## strontium yttrium silver selenide SrYAgSe3 (space group Cmcm)
GGA-PBEsol results
unit cell volume (Z = 4): 592.1 Å³
volume per atom: 24.67 Å³